- palladium gold silicide Pd8AuSi2 (space group Immm): r2SCAN mean Bader charge (Pd) -0.17 e, mean Bader charge (Au) -0.21 e, mean Bader charge (Si) 0.80 e
- C9H22ClNO6 (space group P-1): r2SCAN+rVV10 electron mass (at 12° from c) 1.2 m_e, electron mass (at 5° from [1−10]) 2.2 m_e, electron mass (at 18° from [110]) 4.1 m_e
- NiMg7Si4O16 (space group P-1): r2SCAN+U shifted to the HSE06 gap refractive index at long wavelengths 1.65, electronic permittivity 2.72, refractive index at 589 nm 1.66, birefringence at long wavelengths 0.034, birefringence at 589 nm 0.036, Abbe number 71
- Zn2SiO4-III (space group Pnma), Al on Si's site: r2SCAN with HSE06 band edges (remark: further charges may be stable) transition level above valence band (0/-1) 1.93 eV, transition level below conduction band (0/-1) 2.78 eV
- MgCd3S4 (space group P-43m): r2SCAN (remark: signs depend on the cell's orientation) second-harmonic coefficient (d14) 9.38 pm/V
- Ag2ZnPbSe4 (space group I-4): PET-OMAD-S (machine-learned potential) (remark: without LO-TO splitting) highest zone-center phonon frequency 200 cm⁻¹
- BaSi2B2O8 (space group Pnma), electrons as charge carriers: HSE06+SOC Seebeck coefficient at 600 K (doping 1e+18 per cm³) -499 μV/K, Seebeck coefficient at 600 K (doping 1e+19 per cm³) -303 μV/K, Seebeck coefficient at 600 K (doping 1e+20 per cm³) -128 μV/K
- barium lutetium selenide BaLu2Se4 (space group Pnma): r2SCAN+SOC r2SCAN gap with the coupling 1.56 eV